Task: estimate the r2SCAN+rVV10 result for CoV₂Te₆ (C2/m).
Answer: E_exf per unit area 24.9 meV/Å², energy of exfoliation 101 meV per atom, interlayer binding energy without relaxation of the isolated layer 30.4 meV/Å², monolayer density of states at the Fermi level 0.31 per eV per atom and work function of the layer 5.07 eV

Task: estimate the HSE result for LiMnIrO6 (C2).
Answer: calculated band gap 0.80 eV

Q: What does r²SCAN give for La₂CoNi₃Ge₄ (P-4m2)?
A: The Bader volume averaged over La sites is 20.4 Å³, the Bader volume averaged over Co sites is 14.2 Å³, the Bader volume averaged over Ni sites is 14.7 Å³ and the Bader volume averaged over Ge sites is 18.0 Å³.

Q: What does r2SCAN+SOC give for Rh₃Ni₃Ru₂Al₈ (P4/mmm) ((001) biaxial strain, ε = -0.5%)?
A: The density of electronic states g(E) within roughly 0.4 eV on either side of the Fermi level is 0.327 states/eV per atom, the strain energy is 0.647 meV per atom and the half-trace of the in-plane stress tensor (compression negative) is -1.734 GPa.

Task: estimate the r²SCAN result for HfMn₂Pt₉ (P4/mmm).
Answer: number of electrons in occupied 5d states per Hf atom 2.9, mean energy of the filled hafnium 5d states measured from the Fermi level -3.91 eV, number of electrons in occupied 3d states per Mn atom 5.5, mean energy of the filled manganese 3d states measured from the Fermi level -2.89 eV, number of electrons in occupied 5d states per Pt atom 9.0 and mean energy of the filled platinum 5d states measured from the Fermi level -3.51 eV

Task: estimate the r²SCAN result for ScNbNi6 (Pmm2).
Answer: worst-axis ρ0λ 18.5 ×10⁻¹⁶ Ω m²

Q: What does PBEsol with spin–orbit coupling give for beta-Sn?
A: The bulk resistivity at room temperature is 10.0 μΩ·cm.
In experiments on it, the resistivity is 11.5 μΩ cm (β (white tin), tetragonal, 293 K).

Task: estimate the r²SCAN result for Ca2NpN3 (C2/m).
Answer: volume 14.8 Å^3/atom

Q: What does r²SCAN give for CrB-type TaB?
A: The C11 is 540 GPa, the C12 is 159 GPa, the C13 is 192 GPa, the C22 is 593 GPa, the C23 is 145 GPa and the C33 is 584 GPa.

Task: estimate the r2SCAN+rVV10 result for PbSeO₃ (P2₁/m).
Answer: average Pb vibrational frequency ωav 67 cm^-1, average Se vibrational frequency ωav 251 cm^-1 and average O vibrational frequency ωav 384 cm^-1

Task: estimate the r²SCAN result for V₅Ru₄Co (P4/mmm).
Answer: E_f -0.29 eV atom⁻¹

Task: estimate the r²SCAN result for NbMoO₅ (Pmma).
Answer: E_f -2.38 eV atom⁻¹

Q: What does r²SCAN give for RhPtGe2 (Pmc21)?
A: The worst-axis ρ0λ is 49.7 ×10⁻¹⁶ Ω m².

Q: What does r²SCAN give for Pd₄Au₃Bi₂ (C2/m)?
A: The ⟨q_Bader⟩(Pd) is -0.16 e, the ⟨q_Bader⟩(Au) is -0.25 e and the ⟨q_Bader⟩(Bi) is 0.68 e.

Task: estimate the r²SCAN result for Sr₄Cu₃Zn (Pmm2).
Answer: σ_abs/V for a small spherical nanoparticle in water at λ = 400–700 nm 40 μm²/μm³ and σ_abs/V for a small spherical nanoparticle in water at λ = 700–1350 nm 6.5 μm²/μm³

Task: estimate the r²SCAN result for Cs3RbLi2P2 (Pm) (+1.5% uniaxial strain along [100]).
Answer: volume 34.7 Å^3/atom

Task: estimate the r2SCAN+U+rVV10 result for Na2InVCl6 (P1).
Answer: number of electrons in occupied 5s states per In atom 1.9, In 5s-band center vs. VBM (occupied states) -2.10 eV, number of electrons in occupied 5p states per In atom 0.8, number of electrons in occupied 3d states per V atom 3.4, V 3d-band center vs. VBM (occupied states) -2.38 eV and number of electrons in occupied 3p states per Cl atom 5.5

Task: estimate the GGA-PBEsol result for Mo2IrPt5 (Amm2) (-2% biaxial strain in the (001) plane).
Answer: density of electronic states g(E) within roughly 0.2 eV on either side of the Fermi level 0.888 states/eV per atom, strain energy 20.58 meV per atom and half-trace of the in-plane stress tensor (compression negative) -11.18 GPa

Task: estimate the r2SCAN+rVV10 result for MoB₂S₄ (P-6m2).
Answer: E_f -0.68 eV atom⁻¹

Task: estimate the r2SCAN with HSE06 band edges result for interstitial Al in YAM (Y₄Al₂O₉) (remark: further charges may be stable).
Answer: zero-phonon transition energy for hole capture by the q = 0 defect 5.49 eV, E_rel (h⁺ capture at q = 0) 1.19 eV, average phonon energy for hole capture in charge state 0 64 meV, lower bound on the electron–phonon coupling strength (Huang–Rhys S) for hole capture at defect charge 0 18.4, classical barrier ΔEb for non-radiative hole capture in the 0 charge state 3.88 eV and PL band maximum ħω_max for radiative capture of a VBM hole in charge state 0 4.30 eV

Q: What does r²SCAN give for 189Os Mössbauer spectroscopy of LuOsO₄ (P-1)?
A: The site-averaged isomer shift δIS referenced to a ¹⁸⁹Ir source is -0.02 mm/s.

Q: What does r²SCAN give for the (001) surface of IrIn3 (P42/mnm) (ending in In over IrIn)?
A: The work function is 4.42 eV.

Task: estimate the r²SCAN result for CuNiSe₂ (P-1).
Answer: C24 10.0 GPa, C25 -3.7 GPa, C26 4.6 GPa, C34 4.7 GPa, C35 6.7 GPa and C36 -2.3 GPa

Task: estimate the r²SCAN result for K2NaAlP2 (Ibam).
Answer: net magnetization 0.00 μ_B/atom